Computed values

Compound  Symmetry  System  Method  Remark  Result
tetragonal strontium disulfide (SrS2)  I4/mcm, No. 140  chlorine substituting for sulfur  r2SCAN with HSE06 band edges  further charges may be stable  zero-phonon line (ZPL) for electron capture at q = 0 1.41 eV; lattice reorganization energy λ (e⁻ capture, initial q = 0) 0.59 eV; avg. phonon energy (e⁻ capture at q = 0) 28 meV; lower bound to the Huang-Rhys S factor for electron capture at a centre in charge state 0 21.0; classical energy barrier to non-radiative electron capture by the defect in charge state 0 0.28 eV; photoluminescence peak energy for radiative recombination of a conduction-band electron with the defect in charge state 0 0.81 eV
pyrochlore Y2Ge2O7  Fd-3m  Mg on Y's site  r2SCAN with HSE06 band edges  further charges may be stable  zero-phonon line (ZPL) for electron capture at q = 0 4.00 eV; lattice reorganization energy λ (e⁻ capture, initial q = 0) 1.16 eV; avg. phonon energy (e⁻ capture at q = 0) 59 meV; lower bound to the Huang-Rhys S factor for electron capture at a centre in charge state 0 19.8; classical energy barrier to non-radiative electron capture by the defect in charge state 0 1.74 eV; photoluminescence peak energy for radiative recombination of a conduction-band electron with the defect in charge state 0 2.84 eV
CaF2  Fm-3m  O on F's site  DD-RSH-CAM  -  0–0 transition energy for hole capture starting from charge state -1 7.52 eV; structural relaxation energy after a defect of charge -1 captures a hole 2.03 eV; mean phonon energy of the q → q + 1 hole-capture transition with q = -1 45 meV; lower limit on the Huang–Rhys factor for hole capture by a center of charge -1 45.2; ΔEb (classical, nonradiative hole capture, q = -1) 3.71 eV; Eem (radiative h⁺ capture, initial charge -1) 5.49 eV
rhombohedral B2InO6Sc  R-3, No. 148  tin substituting for indium  r2SCAN with HSE06 band edges  -  0–0 transition energy for hole capture starting from charge state -1 3.98 eV; mean phonon energy of the q → q + 1 hole-capture transition with q = -1 66 meV; Eem (radiative h⁺ capture, initial charge -1) 2.64 eV
trigonal yttrium oxyfluoride  -  molybdenum at an interstitial site  DD-RSH-CAM  further charges may be stable  zero-phonon line (ZPL) for electron capture at q = +3 5.11 eV; lattice reorganization energy λ (e⁻ capture, initial q = +3) 1.04 eV; avg. phonon energy (e⁻ capture at q = +3) 63 meV; lower bound to the Huang-Rhys S factor for electron capture at a centre in charge state +3 16.6; classical energy barrier to non-radiative electron capture by the defect in charge state +3 3.97 eV; photoluminescence peak energy for radiative recombination of a conduction-band electron with the defect in charge state +3 4.07 eV
monoclinic scandia  -  scandium self-interstitial  r2SCAN with HSE06 band edges  -  0–0 transition energy for hole capture starting from charge state +2 3.80 eV; structural relaxation energy after a defect of charge +2 captures a hole 0.78 eV; mean phonon energy of the q → q + 1 hole-capture transition with q = +2 74 meV; lower limit on the Huang–Rhys factor for hole capture by a center of charge +2 10.6; Eem (radiative h⁺ capture, initial charge +2) 3.02 eV
rhombohedral Lu3O6Sc  R-3, No. 148  chromium substituting for scandium, Wyckoff site 3a, x = 0, y = 0, z = 0  r2SCAN with HSE06 band edges  Its formation energy is below zero at every Fermi level, so either the crystal takes up this defect in bulk, or a competing phase that would limit it isn't listed  zero-phonon line (ZPL) for electron capture at q = +1 4.02 eV; lattice reorganization energy λ (e⁻ capture, initial q = +1) 0.83 eV; avg. phonon energy (e⁻ capture at q = +1) 77 meV; lower bound to the Huang-Rhys S factor for electron capture at a centre in charge state +1 10.8; classical energy barrier to non-radiative electron capture by the defect in charge state +1 3.08 eV; photoluminescence peak energy for radiative recombination of a conduction-band electron with the defect in charge state +1 3.19 eV
monoclinic C4N5Rb  P21/c, No. 14  sulfur substituting for nitrogen, crystallographic site 4e, x/a = 0.12, y/b = 0.63, z/c = 0.91  r2SCAN with HSE06 band edges  further charges may be stable  0–0 transition energy for hole capture starting from charge state 0 2.97 eV; structural relaxation energy after a defect of charge 0 captures a hole 0.63 eV; mean phonon energy of the q → q + 1 hole-capture transition with q = 0 87 meV; ΔEb (classical, nonradiative hole capture, q = 0) 2.16 eV; Eem (radiative h⁺ capture, initial charge 0) 2.34 eV
CaBi2O4  C2/c  N on O's site, site 8f at 0.22 0.18 0.16  r2SCAN with HSE06 band edges  -  zero-phonon line (ZPL) for electron capture at q = 0 2.09 eV; lattice reorganization energy λ (e⁻ capture, initial q = 0) 0.85 eV; avg. phonon energy (e⁻ capture at q = 0) 41 meV; lower bound to the Huang-Rhys S factor for electron capture at a centre in charge state 0 20.5; classical energy barrier to non-radiative electron capture by the defect in charge state 0 0.46 eV; photoluminescence peak energy for radiative recombination of a conduction-band electron with the defect in charge state 0 1.24 eV
ZnInGaO4  R3m  Pt on In's site  r2SCAN with HSE06 band edges  further charges may be stable  0–0 transition energy for hole capture starting from charge state 0 2.64 eV; structural relaxation energy after a defect of charge 0 captures a hole 1.27 eV; mean phonon energy of the q → q + 1 hole-capture transition with q = 0 48 meV; lower limit on the Huang–Rhys factor for hole capture by a center of charge 0 26.2; ΔEb (classical, nonradiative hole capture, q = 0) 0.37 eV; Eem (radiative h⁺ capture, initial charge 0) 1.38 eV
triclinic BaP8  P-1, No. 2  phosphorus-site vacancy, Wyckoff position 2i (0.1, 0.38, 0.67)  r2SCAN with HSE06 band edges  further charges may be stable  zero-phonon line (ZPL) for electron capture at q = 0 0.83 eV; lattice reorganization energy λ (e⁻ capture, initial q = 0) 0.20 eV; avg. phonon energy (e⁻ capture at q = 0) 28 meV; lower bound to the Huang-Rhys S factor for electron capture at a centre in charge state 0 7.0; classical energy barrier to non-radiative electron capture by the defect in charge state 0 0.50 eV; photoluminescence peak energy for radiative recombination of a conduction-band electron with the defect in charge state 0 0.63 eV
rhombohedral BZO (BaZrO3)  R-3c, No. 167  nitrogen substituting for oxygen  r2SCAN with HSE06 band edges  further charges may be stable  zero-phonon line (ZPL) for electron capture at q = 0 2.77 eV; lattice reorganization energy λ (e⁻ capture, initial q = 0) 1.08 eV; avg. phonon energy (e⁻ capture at q = 0) 53 meV; lower bound to the Huang-Rhys S factor for electron capture at a centre in charge state 0 20.5; classical energy barrier to non-radiative electron capture by the defect in charge state 0 0.66 eV; photoluminescence peak energy for radiative recombination of a conduction-band electron with the defect in charge state 0 1.69 eV
high-barium disilicate  -  chromium substituting for silicon, on the 8f position with (x, y, z) = (0.07, 0.11, 0.77)  r2SCAN with HSE06 band edges  -  0–0 transition energy for hole capture starting from charge state -1 4.38 eV; structural relaxation energy after a defect of charge -1 captures a hole 1.77 eV; mean phonon energy of the q → q + 1 hole-capture transition with q = -1 70 meV; lower limit on the Huang–Rhys factor for hole capture by a center of charge -1 25.4; Eem (radiative h⁺ capture, initial charge -1) 2.60 eV
orthorhombic CsErSe3Zn  Cmcm, No. 63  zirconium substituting for erbium  r2SCAN+rVV10 with HSE06 band edges  -  0–0 transition energy for hole capture starting from charge state 0 1.99 eV; structural relaxation energy after a defect of charge 0 captures a hole 0.33 eV; mean phonon energy of the q → q + 1 hole-capture transition with q = 0 22 meV; lower limit on the Huang–Rhys factor for hole capture by a center of charge 0 14.8; ΔEb (classical, nonradiative hole capture, q = 0) 2.07 eV; Eem (radiative h⁺ capture, initial charge 0) 1.65 eV
1:2 ordered perovskite barium magnesium niobate  -  hydrogen at an interstitial site  r2SCAN with HSE06 band edges  further charges may be stable  0–0 transition energy for hole capture starting from charge state 0 3.80 eV; structural relaxation energy after a defect of charge 0 captures a hole 0.85 eV; mean phonon energy of the q → q + 1 hole-capture transition with q = 0 78 meV; lower limit on the Huang–Rhys factor for hole capture by a center of charge 0 11.0; ΔEb (classical, nonradiative hole capture, q = 0) 2.54 eV; Eem (radiative h⁺ capture, initial charge 0) 2.94 eV
olivine-type Mg2SiS4  Pnma  Si on Mg's site, site 4a at 0 0 0  r2SCAN with HSE06 band edges  -  zero-phonon line (ZPL) for electron capture at q = +1 2.08 eV; lattice reorganization energy λ (e⁻ capture, initial q = +1) 0.68 eV; avg. phonon energy (e⁻ capture at q = +1) 35 meV; lower bound to the Huang-Rhys S factor for electron capture at a centre in charge state +1 19.3; classical energy barrier to non-radiative electron capture by the defect in charge state +1 0.71 eV; photoluminescence peak energy for radiative recombination of a conduction-band electron with the defect in charge state +1 1.39 eV
Ga2SiS  I-42d  F on S's site  r2SCAN with HSE06 band edges  -  0–0 transition energy for hole capture starting from charge state 0 1.32 eV; structural relaxation energy after a defect of charge 0 captures a hole 0.66 eV; mean phonon energy of the q → q + 1 hole-capture transition with q = 0 15 meV; lower limit on the Huang–Rhys factor for hole capture by a center of charge 0 42.5; ΔEb (classical, nonradiative hole capture, q = 0) 0.17 eV; Eem (radiative h⁺ capture, initial charge 0) 0.66 eV
triclinic F2O3Te2  P-1, No. 2  hydrogen at an interstitial site  r2SCAN+rVV10 with HSE06 band edges  -  0–0 transition energy for hole capture starting from charge state 0 3.35 eV; structural relaxation energy after a defect of charge 0 captures a hole 1.93 eV; mean phonon energy of the q → q + 1 hole-capture transition with q = 0 41 meV; lower limit on the Huang–Rhys factor for hole capture by a center of charge 0 47.0; ΔEb (classical, nonradiative hole capture, q = 0) 0.26 eV; Eem (radiative h⁺ capture, initial charge 0) 1.42 eV
α-strontium metasilicate  -  oxygen self-interstitial  r2SCAN with HSE06 band edges  -  zero-phonon line (ZPL) for electron capture at q = -1 3.29 eV; lattice reorganization energy λ (e⁻ capture, initial q = -1) 2.84 eV; avg. phonon energy (e⁻ capture at q = -1) 58 meV; lower bound to the Huang-Rhys S factor for electron capture at a centre in charge state -1 48.9; classical energy barrier to non-radiative electron capture by the defect in charge state -1 0.02 eV
trigonal barium antimonate (BaSb2O6)  P-31m, No. 162  cobalt substituting for antimony  r2SCAN with HSE06 band edges  further charges may be stable  zero-phonon line (ZPL) for electron capture at q = 0 2.46 eV; lattice reorganization energy λ (e⁻ capture, initial q = 0) 0.79 eV; avg. phonon energy (e⁻ capture at q = 0) 64 meV; lower bound to the Huang-Rhys S factor for electron capture at a centre in charge state 0 12.2; photoluminescence peak energy for radiative recombination of a conduction-band electron with the defect in charge state 0 1.67 eV
orthorhombic ILaO9V2  Pbcm, No. 57  vanadium self-interstitial  r2SCAN with HSE06 band edges  further charges may be stable  zero-phonon line (ZPL) for electron capture at q = +3 2.00 eV; lattice reorganization energy λ (e⁻ capture, initial q = +3) 0.62 eV; photoluminescence peak energy for radiative recombination of a conduction-band electron with the defect in charge state +3 1.38 eV; PL band width W(300 K) for electron capture by the +3 state 0.49 eV
In2Te2Se  Cc  interstitial Te  r2SCAN+rVV10 with HSE06 band edges  -  zero-phonon line (ZPL) for electron capture at q = +1 0.96 eV; lattice reorganization energy λ (e⁻ capture, initial q = +1) 0.24 eV; avg. phonon energy (e⁻ capture at q = +1) 13 meV; lower bound to the Huang-Rhys S factor for electron capture at a centre in charge state +1 18.4; classical energy barrier to non-radiative electron capture by the defect in charge state +1 0.54 eV; photoluminescence peak energy for radiative recombination of a conduction-band electron with the defect in charge state +1 0.72 eV
monoclinic P6Sb4Se18  P21/c, No. 14  phosphorus-site vacancy, crystallographic site 4e, x/a = 0.25, y/b = 0.65, z/c = 0.69  r2SCAN+rVV10 with HSE06 band edges  -  zero-phonon line (ZPL) for electron capture at q = 0 1.21 eV; lattice reorganization energy λ (e⁻ capture, initial q = 0) 0.60 eV; avg. phonon energy (e⁻ capture at q = 0) 17 meV; lower bound to the Huang-Rhys S factor for electron capture at a centre in charge state 0 36.6; classical energy barrier to non-radiative electron capture by the defect in charge state 0 0.15 eV; photoluminescence peak energy for radiative recombination of a conduction-band electron with the defect in charge state 0 0.61 eV
rhombohedral DySe2Tl  R-3m, No. 166  selenium-on-thallium antisite  r2SCAN+rVV10 with HSE06 band edges  further charges may be stable  0–0 transition energy for hole capture starting from charge state -3 0.91 eV; structural relaxation energy after a defect of charge -3 captures a hole 0.54 eV; mean phonon energy of the q → q + 1 hole-capture transition with q = -3 15 meV; lower limit on the Huang–Rhys factor for hole capture by a center of charge -3 35.1; ΔEb (classical, nonradiative hole capture, q = -3) 0.06 eV